Calculated properties

[r²SCAN] Mg₂GaAl₃ in No. 166: 4s-projected local density of states at the Fermi level per eV per gallium atom = 0.063, 4p-projected local density of states at the Fermi level per eV per gallium atom = 0.28, 3p-projected local density of states at the Fermi level per eV per aluminum atom = 0.27
[r2SCAN+rVV10] Li(N₂H₄)₂(BH₄) in No. 29: hole effective mass along [100] = 5.8 m0, hole effective mass along [001] = 6.5 m0, effective hole mass parallel to b = 13 m0
[r2SCAN+rVV10] tetragonal GeO₂(110) on top of orthorhombic Sr₂In₂O₅(100): minimum interfacial distance = 1.80 Å
[r2SCAN+rVV10] C₁₈H₁₀BrFNNiS₁₀ in No. 1: E above hull = 264 meV atom⁻¹, cohesive energy Ec = 4.85 eV atom⁻¹, ρ_calc = 1.99 g/cm^3